r2SCAN+rVV10 run on AlCuPt2 in I4/mmm finished: unit cell volume = 109.0 Å³, number of atoms in the cell = 8
DFT-r2SCAN run on Bi3AlNi12 in P4/mmm finished: unit cell volume (Z = 1) = 206.5 Å³, volume per atom = 12.91 Å³
DFT-PBEsol run on Al3RhRu4Ti2 in P4mm finished: unit cell volume = 135.9 Å³, number of formula units Z = 1
DFT-PBEsol run on SrGaAlSe4 in P4/nbm finished: unit cell volume (Z = 2) = 363.5 Å³, volume per atom = 25.96 Å³